Calculated properties

| Compound | Symmetry | System | Theory | Mean density of states in a window of roughly ±0.4 eV centred on E_F [states/eV per atom] |
|---|---|---|---|---|
| TaWSi2C4 | #82 | superlattice with 1/1 periodicity | r2SCAN+SOC | 0.511 |
| MoSi2-type Hf2Cu | I4/mmm | Sc substituting for Hf, 1 in 18 | SCAN | 0.578 |
| ordered Sn0.5Ge0.5 | #166 | P at the Ge position (P_Ge), dopant: P, 7.14% | PBE+D3(BJ) | 0.120 |
| HfTaNb2N4 | #25 | neutral Nb-on-Hf antisite (Nb_Hf), periodic cell with 32 atoms | LDA | 0.270 |